First-principles data

Crystal  Space group  Functional  Result
Al3Ir  R-3m  PET-OMat-S (machine-learned potential)  unit cell volume (hexagonal axes) 185.8 Å³; number of atoms in the cell 12
C4Ti3W  R-3m  GGA-PBEsol  unit cell volume (hexagonal axes) 239.4 Å³; number of formula units Z 3
DyNi4B  P6/mmm  GGA-PBE  unit cell volume 148.1 Å³; number of formula units Z 2; volume per atom 12.34 Å³
Ta3W  P2/m  r²SCAN  volume of the conventional unit cell (4 atoms) 69.59 Å³